DFT results

Calculations on Mg3NiIn3Ge2 [P-62m] with DFT-r2SCAN (remark: metallic, and in good metals electrons carry most of the heat) yield a bulk over shear modulus of 2.28, a longitudinal sound speed of 4.29 km/s, a transverse sound speed of 2.25 km/s, a mean sound speed of 2.52 km/s, a Debye temperature of 278 K and a minimum lattice thermal conductivity of 0.67 W/(m K).

Calculations on Ti3PdAl2 [Cmmm] with DFT-r2SCAN (remark: metallic, and in good metals electrons carry most of the heat) yield a bulk over shear modulus of 2.04, a longitudinal sound speed of 6.36 km/s, a transverse sound speed of 3.46 km/s, a mean sound speed of 3.86 km/s, a Debye temperature of 457 K and a minimum lattice thermal conductivity of 1.2 W/(m K).

Calculations on Pd4Ag3Ga [I4/mmm] with DFT-r2SCAN (remark: metallic, and in good metals electrons carry most of the heat) yield a bulk over shear modulus of 3.92, a longitudinal sound speed of 4.21 km/s, a transverse sound speed of 1.84 km/s, a mean sound speed of 2.07 km/s, a Debye temperature of 247 K and a minimum lattice thermal conductivity of 0.70 W/(m K).

With DFT-r2SCAN, we obtain for V2Ni3Si [R-3m] (remark: metallic, and in good metals electrons carry most of the heat) a bulk over shear modulus of 1.55, a longitudinal sound speed of 7.16 km/s, a transverse sound speed of 4.22 km/s, a mean sound speed of 4.67 km/s, a Debye temperature of 612 K and a minimum lattice thermal conductivity of 1.7 W/(m K).

Calculations on In2GaF5 [P4/mmm] with DFT-r2SCAN yield a bulk over shear modulus of 2.95, a longitudinal sound speed of 3.10 km/s, a transverse sound speed of 1.50 km/s, a mean sound speed of 1.68 km/s, a Debye temperature of 189 K and a minimum lattice thermal conductivity of 0.48 W/(m K).

With DFT-r2SCAN, we obtain for Sc2W3Si4 [Pnma] (remark: metallic, and in good metals electrons carry most of the heat) a bulk over shear modulus of 1.73, a longitudinal sound speed of 6.16 km/s, a transverse sound speed of 3.52 km/s, a mean sound speed of 3.91 km/s, a Debye temperature of 468 K and a minimum lattice thermal conductivity of 1.2 W/(m K).

With r²SCAN+rVV10, we obtain for C8H9CoNO6 [P-1] a bulk over shear modulus of 2.36, a longitudinal sound speed of 4.78 km/s, a transverse sound speed of 2.49 km/s, a mean sound speed of 2.78 km/s, a Debye temperature of 397 K and a minimum lattice thermal conductivity of 1.2 W/(m K).

With r²SCAN+rVV10, we obtain for MoTe2 [P21/m] (remark: metallic, and in good metals electrons carry most of the heat) a bulk over shear modulus of 2.24, a longitudinal sound speed of 2.91 km/s, a transverse sound speed of 1.54 km/s, a mean sound speed of 1.72 km/s, a Debye temperature of 173 K and a minimum lattice thermal conductivity of 0.38 W/(m K).

Calculations on Ti2CuSb3 [P-4m2] with DFT-r2SCAN (remark: metallic, and in good metals electrons carry most of the heat) yield a bulk over shear modulus of 1.87, a longitudinal sound speed of 4.85 km/s, a transverse sound speed of 2.71 km/s, a mean sound speed of 3.02 km/s, a Debye temperature of 332 K and a minimum lattice thermal conductivity of 0.78 W/(m K).

Calculations on Ag2ScAlO4 [P-3m1] with DFT-r2SCAN yield a bulk over shear modulus of 3.28, a longitudinal sound speed of 5.99 km/s, a transverse sound speed of 2.79 km/s, a mean sound speed of 3.14 km/s, a Debye temperature of 404 K and a minimum lattice thermal conductivity of 1.2 W/(m K).

With DFT-r2SCAN, we obtain for Hf5Rh2In4 [Pbam] (remark: metallic, and in good metals electrons carry most of the heat) a bulk over shear modulus of 1.98, a longitudinal sound speed of 4.23 km/s, a transverse sound speed of 2.32 km/s, a mean sound speed of 2.59 km/s, a Debye temperature of 284 K and a minimum lattice thermal conductivity of 0.67 W/(m K).

Calculations on ReCoB [Pnma] with DFT-r2SCAN (remark: metallic, and in good metals electrons carry most of the heat) yield a bulk over shear modulus of 2.52, a longitudinal sound speed of 6.28 km/s, a transverse sound speed of 3.20 km/s, a mean sound speed of 3.59 km/s, a Debye temperature of 499 K and a minimum lattice thermal conductivity of 1.5 W/(m K).

With DFT-r2SCAN, we obtain for MgAu4Zn2Al [R-3m] (remark: metallic, and in good metals electrons carry most of the heat) a bulk over shear modulus of 5.11, a longitudinal sound speed of 3.48 km/s, a transverse sound speed of 1.37 km/s, a mean sound speed of 1.55 km/s, a Debye temperature of 183 K and a minimum lattice thermal conductivity of 0.54 W/(m K).

Calculations on Ba6Y2Co4O15 [P2/c] with r²SCAN+U yield a bulk over shear modulus of 2.06, a longitudinal sound speed of 5.20 km/s, a transverse sound speed of 2.82 km/s, a mean sound speed of 3.15 km/s, a Debye temperature of 370 K and a minimum lattice thermal conductivity of 0.94 W/(m K).

Calculations on gamma-cadmium hydroxide with DFT-r2SCAN yield a bulk over shear modulus of 3.05, a longitudinal sound speed of 4.33 km/s, a transverse sound speed of 2.07 km/s, a mean sound speed of 2.33 km/s, a Debye temperature of 322 K and a minimum lattice thermal conductivity of 1.0 W/(m K).

With DFT-r2SCAN, we obtain for CaMgSi (calcium magnesium silicide) [Pnma] a bulk over shear modulus of 1.21, a longitudinal sound speed of 7.07 km/s, a transverse sound speed of 4.44 km/s, a mean sound speed of 4.89 km/s, a Debye temperature of 513 K and a minimum lattice thermal conductivity of 1.1 W/(m K).